DFT results

- tetragonal Fr2YbF4 [I4/mmm]: DFT (r2SCAN) Yb 5d PDOS at EF (states/eV/Yb atom) 0.005, Yb 4f PDOS at EF (states/eV/Yb atom) 3.66, F 2p PDOS at EF (states/eV/F atom) 0.009
- ludwigite Ni5SnO4(BO3)2: r²SCAN+U energy above the convex hull 0.0 meV per atom, mass density 5.63 g/cm³, formation enthalpy with spin-orbit coupling -1.793 eV atom⁻¹
- I-42m Zr3GeO8(001) on P41212 SiO2(001): r²SCAN+rVV10 shortest nearest-neighbor distance across the interface 1.65 Å
- tetragonal MoIrNiZn [I-4m2], fixed TaIrNiZn cell: hybrid DFT (HSE06) magnetization M 0.24 Bohr magnetons per atom
- orthorhombic CsHoSiS4 [P2_12_12_1], at a temperature of 600 K: r²SCAN+rVV10 lattice thermal conductivity κL 0.58 W/m-K, kL (no isotope scattering) 0.58 W/m-K, κph with boundary scattering for 100 nm grains 0.53 W/m-K, lattice contribution to the thermal diffusivity 0.38 mm²/s, volumetric heat capacity at constant volume 1.53 MJ/(m³ K), anharmonic linewidth/frequency (heat-capacity-weighted, %) 4.8
- Mg2Pd5Pt5 [C2/m]: DFT (r2SCAN) Im ε_inter at ħω = 0.5 eV 135, Im ε_inter at ħω = 0.75 eV 76, Im ε_inter at ħω = 1 eV 51, Im ε_inter at ħω = 1.25 eV 39, Im ε_inter at ħω = 1.5 eV 29, Im ε_inter at ħω = 2 eV 20
- tetragonal HfCu4Al3 [P4/mmm]: PET-OMat-S (machine-learned potential) formation energy from the elements -0.26 eV atom⁻¹
- Sr6Ca2N4Se [R3m], +1.6% biaxial strain in the (0001) plane: PET-MAD-S 1.6 (machine-learned potential) frequency of the lowest Γ-point optical mode (negative values denote imaginary frequencies) 54.57 1/cm
- rock-salt lead polonide: r²SCAN+rVV10 and r²SCAN scattering efficiency of the most intense Raman band 0 ×10⁻⁹ per cm per sr, total Raman scattering efficiency 0 ×10⁻⁹ per cm per sr, mean optical dielectric constant 35.01
- junction between Hg0.25Cd0.75Se and Zn0.5Cd0.5Se grown on GaSb(110): HSE06+SOC conduction band discontinuity ΔEc (positive if higher in the second layer) 0.377 eV, valence band discontinuity ΔEv (positive if higher in the first layer) 0.074 eV, computed bandgap of the first layer 0.922 eV, computed bandgap of the second layer 1.372 eV
- Dy [Im-3m]: DFT (r2SCAN) Im ε_inter at ħω = 3 eV 13, Im ε_inter at ħω = 5 eV 6.7
- monoclinic InAlSnF6 [Cm]: DFT (r2SCAN) (remark: signs depend on the cell's orientation) d11 coefficient for second-harmonic generation 3.43 pm/V, d33 coefficient for second-harmonic generation -2.10 pm/V, d13 coefficient for second-harmonic generation 2.06 pm/V, d12 coefficient for second-harmonic generation -0.96 pm/V, d31 coefficient for second-harmonic generation -0.31 pm/V, d32 coefficient for second-harmonic generation -0.07 pm/V
- monoclinic HfNF [P2_1/c]: hybrid DFT (HSE06) computed Eg (direct) 4.15 eV, computed Eg^SOC 3.68 eV, computed minimum direct band gap with spin-orbit coupling 4.13 eV
- monoclinic Mg2Pd4Ag3 [C2/m]: DFT (r2SCAN) CIE L* 81, a* (CIELAB colour) 0.00, CIE b* 6, colour coordinate C* (CIELAB) 6
- tetragonal Ca2ScAg2 [P4/mbm]: DFT (r2SCAN) Ca 3d PDOS at EF (states/eV/Ca atom) 0.34, Sc 3d PDOS at EF (states/eV/Sc atom) 1.21, Ag 4d PDOS at EF (states/eV/Ag atom) 0.026
- monoclinic C7H11CuI2N2 [C2/m]: r²SCAN+rVV10 minimum nitrogen–hydrogen bond distance d_min 1.02 Å, minimum hydrogen–carbon bond distance d_min 1.08 Å, minimum nitrogen–carbon bond distance d_min 1.34 Å, minimum C–C interatomic distance 1.37 Å, minimum copper–iodine bond distance d_min 2.61 Å, minimum hydrogen–iodine bond distance d_min 2.64 Å
- GdCuAs2 [P4/nmm], (001) surface, ending in half a plane of As over Gd: DFT (r2SCAN) isotropic surface stress f (tensile positive) -0.2 N/m
- BaRh4Sn6 [I-42m], (001) surface, 9.6 Å film: r²SCAN+SOC average DOS within approximately ±0.2 eV of the Fermi level 0.535 states/eV per atom
- monoclinic CaYBiSe4 [P2/m], at a temperature of 300 K: r²SCAN+rVV10 lattice thermal conductivity κL 3.3 W/m-K, kL (no isotope scattering) 3.3 W/m-K, κph with boundary scattering for 100 nm grains 2.3 W/m-K, lattice contribution to the thermal diffusivity 2.3 mm²/s, volumetric heat capacity at constant volume 1.41 MJ/(m³ K), anharmonic linewidth/frequency (heat-capacity-weighted, %) 1.7
- CrNi2Pd6 [Fmmm]: DFT (r2SCAN) DOS(EF) 0.92 per eV per atom
- hexagonal MnAl6Si2 [P-62m]: PBEsol+SOC average DOS within approximately ±0.2 eV of the Fermi level 0.337 states/eV per atom
- orthorhombic Ce4N2Te3 [Pnma]: r²SCAN+rVV10 energy above the convex hull 0.0 meV per atom, cohesive energy 5.65 eV atom⁻¹, mass density 6.57 g/cm³
- tetragonal LaRh2P2 [P4/nmm]: DFT (r2SCAN) rms atomic displacement of lanthanum per Cartesian direction at 298 K 0.068 Å, rms atomic displacement of rhodium per Cartesian direction at 298 K 0.071 Å, rms atomic displacement of phosphorus per Cartesian direction at 298 K 0.072 Å
- monoclinic Sr4Ga2O7 [P2_1/c]: DFT (r2SCAN) minimum gallium–oxygen bond distance d_min 1.80 Å, minimum strontium–oxygen bond distance d_min 2.44 Å
- monoclinic Sn2Cl3F [C2/m]: hybrid DFT (HSE06) computed energy gap 3.26 eV
- Cu2SnSeS2 [Cmc21]: r²SCAN+rVV10 average volume per atom 20.7 Å³ per atom
- orthorhombic Rb5GeP3 [Pnma], (001) surface plane, outermost layer Rb, subsurface P: r²SCAN+rVV10 E_surf 0.26 J/m²
- monoclinic Ba(N3)Cl [P2_1/m], at a temperature of 300 K: DFT (r2SCAN) lattice thermal conductivity κL in the a direction 2.3 W/m-K, κ_lat (b axis) 1.8 W/m-K, lattice thermal conductivity along [001] 1.5 W/m-K
- tetragonal K2MgSiSe4 [I-42m]: r²SCAN+rVV10 m* of holes parallel to the (001) plane 1.1 m₀, c-axis hole mass mh,c 2.3 m₀
- ReRh2Pt2 [I4/mmm]: DFT (r2SCAN) average interband ε₂ between 800 and 2500 nm 79
- WOF4 [I4]: r²SCAN+rVV10 mean net atomic charge of W from Bader analysis 3.36 e, mean net atomic charge of O from Bader analysis -0.96 e, mean net atomic charge of F from Bader analysis -0.60 e
- cubic PbS(110)/monoclinic Pb2O3(10-1): r²SCAN+rVV10 ideal work of separation (W_sep) 0.89 J/m², shortest nearest-neighbor distance across the interface 2.42 Å, dipole-induced potential shift at the interface -0.37 eV